Pd5Ag7 (space group C2/m)
functional: DFT (r2SCAN)
shortest distance between two atoms: 2.802 Å

LiAgSn2F10·2H2O (space group P1), (01-1) facet
functional: DFT (r2SCAN)
surface energy: 0.3 J/m²